compound; symmetry; method; result
La1 O6 Sc3; #206; r²SCAN; "unit-cell volume 1074 Å³; number of atoms in the cell 80"
Al2 Ba7 Fe2 Si9; #42; PBE; "unit-cell volume 2192 Å³; number of atoms in the cell 80"
Gd3 Pd2 Tl3; #189; r²SCAN; "unit-cell volume 194.7 Å³; number of formula units Z 1"
F6 Hg1 Rh1; #148; r²SCAN; "unit-cell volume (hexagonal axes) 335.8 Å³; number of formula units Z 3"
Mo5 S3 Se7; #8; r2SCAN+D3(BJ); "unit-cell volume (30 atoms) 591.4 Å³; volume per atom 19.71 Å³"
As2 Hf1 Pt1 Sr1; #119; vdW-DF-cx; "unit-cell volume 221.1 Å³; number of atoms in the cell 10"
L12 CrPt₃; #221; AM05; unit-cell volume (4 atoms) 57.07 Å³
In2SeS; R3m; PBE+D3(BJ); unit-cell volume (hexagonal axes, 12 atoms) 332.4 Å³